DFT results

[r2SCAN+rVV10] K2OsCOBr5 (space group No. 62): EFG Vzz (K) = 0.65 ×10²¹ V/m², K quadrupolar asymmetry parameter ηQ = 0.30, abs(CQ) for K = 0.954 MHz, maximum potassium nuclear quadrupole resonance (NQR) frequency = 0.484 MHz, C quadrupolar asymmetry parameter ηQ = 0.00
[r²SCAN] CaBe2Ge2 (space group No. 129): EFG Vzz (Ca) = 1.34 ×10²¹ V/m², Ca quadrupolar asymmetry parameter ηQ = 0.00, abs(CQ) for Ca = 1.32 MHz, maximum calcium nuclear quadrupole resonance (NQR) frequency = 0.283 MHz
[r²SCAN] Mg2IrAg (space group No. 123): EFG Vzz (Mg) = 1.73 ×10²¹ V/m², Mg quadrupolar asymmetry parameter ηQ = 0.84, abs(CQ) for Mg = 8.31 MHz, maximum magnesium nuclear quadrupole resonance (NQR) frequency = 2.26 MHz, EFG Vzz (Ag) = 10.1 ×10²¹ V/m², Ag quadrupolar asymmetry parameter ηQ = 0.00
[r2SCAN+U+rVV10] linarite (PbCu(SO4)(OH)2): EFG Vzz (Pb) = -25.8 ×10²¹ V/m², Pb quadrupolar asymmetry parameter ηQ = 0.22, EFG Vzz (Cu) = -12.1 ×10²¹ V/m², Cu quadrupolar asymmetry parameter ηQ = 0.04, abs(CQ) for Cu = 64.6 MHz, maximum copper nuclear quadrupole resonance (NQR) frequency = 32.3 MHz
[r2SCAN+U] Ba2VO(PO4)2 (space group No. 15): EFG Vzz (Ba) = 7.26 ×10²¹ V/m², Ba quadrupolar asymmetry parameter ηQ = 0.58, abs(CQ) for Ba = 41.5 MHz, maximum barium nuclear quadrupole resonance (NQR) frequency = 21.9 MHz, EFG Vzz (V) = 7.42 ×10²¹ V/m², V quadrupolar asymmetry parameter ηQ = 0.32
[r²SCAN] Sc6Mg5Al (space group No. 65): EFG Vzz (Al) = 0.20 ×10²¹ V/m², Al quadrupolar asymmetry parameter ηQ = 0.29, abs(CQ) for Al = 0.718 MHz, maximum aluminum nuclear quadrupole resonance (NQR) frequency = 0.212 MHz
[r²SCAN] KTl(SH)2 (space group No. 87): EFG Vzz (K) = -0.65 ×10²¹ V/m², K quadrupolar asymmetry parameter ηQ = 0.00, abs(CQ) for K = 0.946 MHz, maximum potassium nuclear quadrupole resonance (NQR) frequency = 0.473 MHz, EFG Vzz (Tl) = -1.36 ×10²¹ V/m², Tl quadrupolar asymmetry parameter ηQ = 0.00
[r²SCAN] Sc4ZrNi2Bi (space group No. 140): EFG Vzz (Bi) = 21.8 ×10²¹ V/m², Bi quadrupolar asymmetry parameter ηQ = 0.00, abs(CQ) for Bi = 222 MHz, maximum bismuth nuclear quadrupole resonance (NQR) frequency = 37.1 MHz
[r2SCAN+rVV10] C10H12MnN2O8S2 (space group No. 14): EFG Vzz (N) = -7.61 ×10²¹ V/m², N quadrupolar asymmetry parameter ηQ = 0.21, abs(CQ) for N = 3.76 MHz, maximum nitrogen nuclear quadrupole resonance (NQR) frequency = 3.02 MHz, EFG Vzz (Mn) = 2.69 ×10²¹ V/m², Mn quadrupolar asymmetry parameter ηQ = 0.67
[r2SCAN+rVV10] Cs2Cd3I8 (space group No. 8): EFG Vzz (Cs) = 5.72 ×10²¹ V/m², Cs quadrupolar asymmetry parameter ηQ = 0.28, abs(CQ) for Cs = 0.475 MHz, maximum cesium nuclear quadrupole resonance (NQR) frequency = 0.101 MHz
[r²SCAN] Sr7CaIr2O12 (space group No. 155): EFG Vzz (Ca) = -5.65 ×10²¹ V/m², Ca quadrupolar asymmetry parameter ηQ = 0.07, abs(CQ) for Ca = 5.57 MHz, maximum calcium nuclear quadrupole resonance (NQR) frequency = 1.19 MHz
[r²SCAN] CaCoIrGe2 (space group No. 119): EFG Vzz (Ca) = -2.02 ×10²¹ V/m², Ca quadrupolar asymmetry parameter ηQ = 0.00, abs(CQ) for Ca = 1.99 MHz, maximum calcium nuclear quadrupole resonance (NQR) frequency = 0.427 MHz, EFG Vzz (Co) = -3.16 ×10²¹ V/m², Co quadrupolar asymmetry parameter ηQ = 0.05
[r²SCAN] Cu2Au2Zn7 (space group No. 12): EFG Vzz (Cu) = -1.73 ×10²¹ V/m², Cu quadrupolar asymmetry parameter ηQ = 0.99, abs(CQ) for Cu = 9.22 MHz, maximum copper nuclear quadrupole resonance (NQR) frequency = 5.32 MHz
[r2SCAN+rVV10] CsGaSe3 (space group No. 14): EFG Vzz (Cs) = 4.31 ×10²¹ V/m², Cs quadrupolar asymmetry parameter ηQ = 0.99, abs(CQ) for Cs = 0.358 MHz, maximum cesium nuclear quadrupole resonance (NQR) frequency = 0.069 MHz, EFG Vzz (Ga) = 1.80 ×10²¹ V/m², Ga quadrupolar asymmetry parameter ηQ = 0.73
[r²SCAN] SrCaCuAs2 (space group No. 36): EFG Vzz (Sr) = 5.66 ×10²¹ V/m², Sr quadrupolar asymmetry parameter ηQ = 0.52, abs(CQ) for Sr = 41.7 MHz, maximum strontium nuclear quadrupole resonance (NQR) frequency = 6.80 MHz, EFG Vzz (Ca) = 1.20 ×10²¹ V/m², Ca quadrupolar asymmetry parameter ηQ = 0.32
[r²SCAN] Rh8InSb2 (space group No. 71): EFG Vzz (In) = -0.50 ×10²¹ V/m², In quadrupolar asymmetry parameter ηQ = 0.36, abs(CQ) for In = 9.28 MHz, maximum indium nuclear quadrupole resonance (NQR) frequency = 1.53 MHz, EFG Vzz (Sb) = -4.70 ×10²¹ V/m², Sb quadrupolar asymmetry parameter ηQ = 0.37
[r²SCAN] ZnMnSe2 (space group No. 160): EFG Vzz (Zn) = 0.129 ×10²¹ V/m², Zn quadrupolar asymmetry parameter ηQ = 0.18, abs(CQ) for Zn = 0.381 MHz, maximum zinc nuclear quadrupole resonance (NQR) frequency = 0.114 MHz, EFG Vzz (Mn) = -0.35 ×10²¹ V/m², Mn quadrupolar asymmetry parameter ηQ = 0.79
[r2SCAN+rVV10] KSn2I5 (space group No. 140): EFG Vzz (K) = 0.33 ×10²¹ V/m², K quadrupolar asymmetry parameter ηQ = 0.00, abs(CQ) for K = 0.481 MHz, maximum potassium nuclear quadrupole resonance (NQR) frequency = 0.241 MHz, EFG Vzz (Sn) = 11.1 ×10²¹ V/m², Sn quadrupolar asymmetry parameter ηQ = 0.54
[r²SCAN] La2Ir3Al5 (space group No. 72): EFG Vzz (La) = 4.24 ×10²¹ V/m², abs(CQ) for La = 21.1 MHz, maximum lanthanum nuclear quadrupole resonance (NQR) frequency = 4.52 MHz
[r2SCAN+rVV10] La6Ge3TeSe2 (space group No. 12): EFG Vzz (Te) = -3.35 ×10²¹ V/m², Te quadrupolar asymmetry parameter ηQ = 0.45, EFG Vzz (Se) = -1.79 ×10²¹ V/m², Se quadrupolar asymmetry parameter ηQ = 0.37
[r2SCAN+rVV10] C35H24Cu2N2O14 (space group P-1): EFG Vzz (N) = -8.93 ×10²¹ V/m², N quadrupolar asymmetry parameter ηQ = 0.43, abs(CQ) for N = 4.41 MHz, maximum nitrogen nuclear quadrupole resonance (NQR) frequency = 3.78 MHz, EFG Vzz (Cu) = -18.6 ×10²¹ V/m², Cu quadrupolar asymmetry parameter ηQ = 0.04
[r²SCAN] LaPd2P2 (space group No. 129): EFG Vzz (La) = -2.22 ×10²¹ V/m², La quadrupolar asymmetry parameter ηQ = 0.00, abs(CQ) for La = 11.0 MHz, maximum lanthanum nuclear quadrupole resonance (NQR) frequency = 2.37 MHz
[r2SCAN+rVV10] Cs2TlYBr6 (space group No. 14): EFG Vzz (Y) = 0.89 ×10²¹ V/m², Y quadrupolar asymmetry parameter ηQ = 0.71
[r2SCAN+U] V3O5F (space group No. 4): EFG Vzz (F) = -7.97 ×10²¹ V/m², F quadrupolar asymmetry parameter ηQ = 0.38